Simulation summary

Q: What does DFT (PBEsol) give for cristobalite-like BPO4 (at 4.5 GPa)?
A: The lowest zone-center optical phonon frequency (negative if imaginary) is 250.5 1/cm, the isotropic average of the lattice thermal conductivity tensor at 300 K is 57.39 W/(m K), the phonon thermal conductivity perpendicular to the c-axis at 300 K is 58.19 W/(m K) and the mean κ_lat of the monoisotopic crystal at T = 300 K is 57.70 W/(m K).

Q: What does MACE-MPA-0 (machine-learned potential) give for CoPd2Ni (space group Cm)?
A: The lowest zone-center optical phonon frequency (negative if imaginary) is 101.0 1/cm.

Task: estimate the PET-OMAD-S (machine-learned potential) result for LaPd2Ga2 (space group I4/mmm) (remark: doubtful: it relaxed to a cell whose proportions differ from the given one's by over 8%).
Answer: lowest zone-center optical phonon frequency (negative if imaginary) 86.61 1/cm

Task: estimate the PET-OMAD-S (machine-learned potential) result for TiTaAl2 (space group I4/mmm).
Answer: lowest zone-center optical phonon frequency (negative if imaginary) 154.4 1/cm

Q: What does r2SCAN meta-GGA give for PdSiGe (space group I-4m2)?
A: The lowest zone-center optical phonon frequency (negative if imaginary) is 125.2 1/cm.

Task: estimate the DFT-LDA result for zinc-blende SiGe (space group F-43m) (-1.6% biaxial strain in the (001) plane).
Answer: lowest zone-center optical phonon frequency (negative if imaginary) 424.6 1/cm

Task: estimate the DFT (PBEsol) result for AgSn (space group P-3m1) (on the lattice of AgAl).
Answer: lowest zone-center optical phonon frequency (negative if imaginary) 54.30 1/cm

Q: What does SevenNet-0 (machine-learned potential) give for NbAlC (space group P4/nmm)?
A: The lowest zone-center optical phonon frequency (negative if imaginary) is 109.9 1/cm.